When Nd4MnOSe6 in P63mc is calculated with DFT (r2SCAN), the energy offset ΔE to the next same-spin valence band is 0.00 eV.
When Sc on Nb's site in amorphous Nb2O5 (mean over sites) is calculated with hybrid DFT (HSE06) (remark: this method missed its lab check; a learned potential made the glass), the vertical trap level above the valence band edge for q = -1 → -2 is 3.03 eV and the vertical transition level (-1 → -2), depth below the conduction band minimum is 1.29 eV.
We ran DFT (r2SCAN) on TlSc2PuO8 in Cmmm and found that its E_above_hull is 80 meV atom⁻¹, its E_coh is 5.60 eV atom⁻¹, its crystal density is 7.06 g/cm3 and its E_form (SOC) is -2.636 eV atom⁻¹.
When Li2CrHf2S6 in C2/m is calculated with DFT (r2SCAN), the ΔHf is -1.59 eV atom⁻¹.